trigonal Pb<sub>2</sub>GeTe<sub>3</sub> (P3m1, #156)
functional: r2SCAN+rVV10
total magnetic moment: 0.00 μB/formula unit

monoclinic CoIrS<sub>4</sub> (cobalt iridium sulfide) (P2<sub>1</sub>/c, #14)
functional: r²SCAN
magnetic moment: 1.9 μB/formula unit

La3Mg2P2Se2 (R-3m)
functional: r2SCAN+rVV10
total spin moment: 0.00 μB/formula unit

potassium blue bronze (K<sub>3</sub>Mo<sub>10</sub>O<sub>30</sub>)
functional: r2SCAN0
total magnetic moment per formula unit: 1.00 μB

hexagonal Sc<sub>2</sub>Co<sub>3</sub>Si (scandium cobalt silicide) (P6<sub>3</sub>/mmc, #194)
functional: PBE
total spin moment: 0.00 μB/formula unit

wurtzite BP
functional: HSE06
total spin moment: 0.00 μB per formula unit

tetragonal ZnAl<sub>2</sub>GeAs<sub>4</sub> (I-42m, #121)
functional: HSE06
net magnetic moment: 0.00 μB/formula unit

trigonal Y<sub>2</sub>FeBr<sub>2</sub> (yttrium iron bromide) (P-3m1, #164)
functional: r2SCAN+rVV10
magnetic moment: 0.38 μB/formula unit

tetragonal ZnIn<sub>2</sub>SnP<sub>4</sub> (zinc indium tin phosphide) (I-42m, #121)
functional: HSE06
magnetic moment: 0.00 μB/formula unit

CoAg (P4/nmm)
functional: WC
remark: another spin order may be lower
total magnetic moment: 1.64 μB per formula unit

triclinic EuPd(IO<sub>3</sub>)<sub>4</sub> (P1, #1)
functional: r²SCAN
net magnetic moment: 7.00 μB/formula unit

monoclinic intermetallic Fe<sub>2</sub>Pt<sub>2</sub>Al (C2/m, #12)
functional: PBEsol+SOC
remark: another spin order may be lower
total spin moment per formula unit: 5.48 μB

monoclinic Sr<sub>2</sub>Cu(PO<sub>4</sub>)<sub>2</sub> (C2/m, #12)
functional: r2SCAN+U
net moment: 0.00 μB/formula unit

orthorhombic intermetallic Mg<sub>4</sub>TiIn (Amm2, #38)
functional: v2-sregTM
remark: another spin order may be lower
net moment: 1.56 μB/formula unit

orthorhombic Ca<sub>2</sub>LuF<sub>7</sub> (calcium lutetium fluoride) (Imm2, #44)
functional: HSE06
M<sub>tot</sub> per f.u.: 0.00 μB

triclinic Ag<sub>4</sub>CuCd<sub>7</sub>In<sub>4</sub>Se<sub>15</sub>I (P1, #1)
functional: HSEsol
total magnetic moment: 0.00 μB/formula unit

tetragonal intermetallic Rh<sub>5</sub>Ni<sub>4</sub> (I4/mmm, #139)
functional: HISS
net magnetic moment: 9.81 μB per formula unit

tetragonal CsPd<sub>5</sub>BiS<sub>2</sub> (cesium palladium bismuth sulfide) (P4/mmm, #123)
functional: PBEsol
magnetic moment: 0.00 μB per formula unit

tetragonal K<sub>2</sub>NiCl<sub>5</sub> (potassium nickel chloride) (I4mm, #107)
functional: r²SCAN
magnetic moment: 1.00 μB per formula unit

orthorhombic CoSn<sub>2</sub>O<sub>6</sub> (cobalt tin oxide) (Pbcn, #60)
functional: r2SCAN+U+rVV10
total magnetic moment per formula unit: 0.00 μB

Cs3Au3As2 (R-3m)
functional: r2SCAN+rVV10
magnetic moment: 0.00 μB per formula unit

ZrFeAl (Amm2)
functional: PBE
magnetic moment: 1.22 μB/formula unit

hexagonal BaSrMn<sub>2</sub>O<sub>6</sub> (barium strontium manganese oxide) (P6<sub>3</sub>/mmc, #194)
functional: r2SCANh
remark: not the ground state
magnetic moment per formula unit: 6.0 μB

NaCaSb (P63/mmc)
functional: r2SCAN+rVV10
total magnetic moment: 0.00 μB per formula unit

orthorhombic intermetallic Mn<sub>6</sub>Co<sub>5</sub>Ga (Cmmm, #65)
functional: r²SCAN
total spin moment per formula unit: 27.15 μB

rhombohedral CdMnTe<sub>2</sub> (cadmium manganese telluride) (R3m, #160)
functional: r²SCAN
remark: not the ground state
total magnetic moment: 5.0 μB per formula unit

SbAs3 (C2/m)
functional: r2SCAN+rVV10
net magnetic moment: 0.00 μB/formula unit

Au4MnTe4 (I-42m)
functional: PBEsol
remark: another spin order may be lower
magnetic moment: 3.85 μB per formula unit

rhombohedral Bi<sub>3</sub>AsTe<sub>6</sub> (R3m, #160)
functional: HSE06
total spin moment: 0.00 μB/formula unit

monoclinic intermetallic Ni<sub>3</sub>Co<sub>2</sub> (C2/c, #15)
functional: BEEF-vdW
remark: another spin order may be lower
total magnetic moment: 5.24 μB per formula unit

tetragonal TiB<sub>2</sub> (titanium boride) (I4<sub>1</sub>/amd, #141)
functional: PBEsol
total magnetic moment per formula unit: 0.00 μB

hexagonal Cu<sub>3</sub>Ta<sub>7</sub>O<sub>19</sub> (copper tantalum oxide) (P6<sub>3</sub>/m, #176)
functional: r²SCAN
magnetic moment per formula unit: 0.00 μB